r2SCAN predicts that Ge2O6Zr (P-31m) has an E_above_hull of 35 meV/atom, a cohesion energy of 5.83 eV/atom and a density of 5.87 g/cc.